DFT results

With PBE, we obtain for MoOSe in P213 a volume of the conventional unit cell (12 atoms) of 180.0 Å³. Calculations on orthorhombic Lu₃Cu₃Ga₈ in Immm, orthorhombic with r2SCAN yield a volume of the conventional unit cell (Z = 2) of 466.5 Å³.